ZrNi2Si2 [I4/mmm] / PBEsol+DMFT / largest lasting moment of a d shell in the paramagnet 0.057 μB / largest instantaneous moment of a d shell 0.966 μB / mass enhancement of the quasiparticles 1.144
NiAu2In [P4/mmm] / PBEsol+DMFT / largest lasting moment of a d shell in the paramagnet 0.135 μB / largest instantaneous moment of a d shell 0.976 μB / mass enhancement of the quasiparticles 1.479
WCo2Ni [I-4m2], neutral Ni-on-Co antisite (site 2 of 2), 36-atom cell / PBEsol+DMFT / largest lasting moment of a d shell in the paramagnet 0.414 μB / largest instantaneous moment of a d shell 1.493 μB
CuCr2IO6 [R3] / PBEsol+DMFT / largest lasting moment of a d shell in the paramagnet 2.901 μB / largest instantaneous moment of a d shell 3.041 μB
VCdI4 [C2/m], two-dimensional (2D) nanosheet, 2 layers thick / PBEsol+DMFT / largest lasting moment of a d shell in the paramagnet 3.029 μB / largest instantaneous moment of a d shell 3.122 μB
CrB2 (chromium diboride) [R-3m] / PBEsol+DMFT / largest lasting moment of a d shell in the paramagnet 0.162 μB / largest instantaneous moment of a d shell 1.861 μB / mass enhancement of the quasiparticles 1.214
CsYMnCl6 [P312] / PBEsol+DMFT / largest lasting moment of a d shell in the paramagnet 4.878 μB / largest instantaneous moment of a d shell 4.890 μB
Hf2Ni2Zn3 (100) surface [C2/m], 4.1 Å thin film / PBEsol+DMFT / largest lasting moment of a d shell in the paramagnet 0.049 μB / largest instantaneous moment of a d shell 0.980 μB / mass enhancement of the quasiparticles 1.083
MgMoF6 [Fm-3m] / PBEsol+DMFT / largest lasting moment of a d shell in the paramagnet 1.867 μB / largest instantaneous moment of a d shell 2.087 μB
TiCrN2 [P-3m1], Mn_Cr (site 1 of 2), 1 out of 12 / PBEsol+DMFT (remark: not the ground state) / largest lasting moment of a d shell in the paramagnet 4.359 μB / largest instantaneous moment of a d shell 4.440 μB
VCr2CoRh4 [I4/mmm], pressurized to 3 GPa / PBEsol+DMFT / largest lasting moment of a d shell in the paramagnet 1.327 μB / largest instantaneous moment of a d shell 2.461 μB / mass enhancement of the quasiparticles 1.992
LiTaRuSi [F-43m] / PBEsol+DMFT / largest lasting moment of a d shell in the paramagnet 0.000 μB / largest instantaneous moment of a d shell 1.451 μB
TaMnCo2 (110) surface [Fm-3m], 6.2 Å thin film / PBEsol+DMFT / largest lasting moment of a d shell in the paramagnet 3.792 μB / largest instantaneous moment of a d shell 3.905 μB
Rh2Ni3 [Immm], -0.5% biaxial strain in the (100) plane / PBEsol+DMFT / largest lasting moment of a d shell in the paramagnet 0.253 μB / largest instantaneous moment of a d shell 1.264 μB / mass enhancement of the quasiparticles 1.655
MnTiF6 (manganese fluorotitanate) [P-1], ε_biax = -3% in the (010) plane / PBEsol+DMFT / largest lasting moment of a d shell in the paramagnet 4.890 μB / largest instantaneous moment of a d shell 4.901 μB
NaLuRuH6 [F-43m] / PBEsol+DMFT / largest lasting moment of a d shell in the paramagnet 0.046 μB / largest instantaneous moment of a d shell 1.279 μB
NbSnPtS6 [P3m1] / PBEsol+DMFT / largest lasting moment of a d shell in the paramagnet 0.247 μB / largest instantaneous moment of a d shell 1.675 μB / mass enhancement of the quasiparticles 1.175
rutile vanadium(IV) oxide [P42/mnm], pressurized to 2.5 GPa / PBEsol+DMFT / largest lasting moment of a d shell in the paramagnet 0.633 μB / largest instantaneous moment of a d shell 1.570 μB / mass enhancement of the quasiparticles 1.998
Fe5PdNi6 [Cmmm] / PBEsol+DMFT / largest lasting moment of a d shell in the paramagnet 2.398 μB / largest instantaneous moment of a d shell 2.673 μB
Nb2Co2GaSb [I-42d] / PBEsol+DMFT / largest lasting moment of a d shell in the paramagnet 0.052 μB / largest instantaneous moment of a d shell 1.731 μB
PtPdNi2 (11-20) surface [R-3m], 6.7 Å thin film / PBEsol+DMFT / largest lasting moment of a d shell in the paramagnet 0.829 μB / largest instantaneous moment of a d shell 1.054 μB
TiMn2Se6 [P-3m1] / PBEsol+DMFT / largest lasting moment of a d shell in the paramagnet 3.076 μB / largest instantaneous moment of a d shell 3.324 μB
Pt2Ni (100) surface [I4/mmm], 5.4 Å thin film / PBEsol+DMFT / largest lasting moment of a d shell in the paramagnet 0.754 μB / largest instantaneous moment of a d shell 1.085 μB
Co6SiGe2 [P-62m] / PBEsol+DMFT / largest lasting moment of a d shell in the paramagnet 0.516 μB / largest instantaneous moment of a d shell 1.478 μB